First-principles data

GGA-PBEsol predicts that AlCdInO₄ (R3m, rhombohedral) (at 7.5 GPa) has a lowest optical phonon at the zone centre (negative if imaginary) of 64.02 cm⁻¹.

VASP (PBEsol) predicts that 4H-SiC:Be,Sn ([Be] = 10^19.5 cm⁻³, [Sn] = 10^19.5 cm⁻³, growth temperature 1925 °C, anion share 1) has an acceptor level of 0.293 eV.

r²SCAN predicts that Hf₄Nb₅H₇ (I4mm, tetragonal) has a root-mean-square Fermi velocity of 3.73 10⁵ m/s and a ratio of the middle to the lowest plasma frequency of 2.9.

GGA-PBE gives SrInSn (P63mc) a spin polarisation of the current, negative for the minority spin of 0.0 %.